First-principles data

formula; symmetry; method; result
trigonal GaY2LaO6; P3m1, #156; DFT (PBE); unit-cell volume (Z = 1) 136.1 Å³
rhombohedral Pt2Te3; R-3m, #166; rev-vdW-DF2; "volume of the conventional unit cell (hexagonal axes, 30 atoms) 726.0 Å³; volume per atom 24.20 Å³"